Computed values

Formula, Symmetry, Functional, Unit cell volume [Å³], Number of atoms in the cell, Volume per atom [Å³]
InCuSr, "C2/m, No. 12", r2SCAN, 306.5, 12, 25.54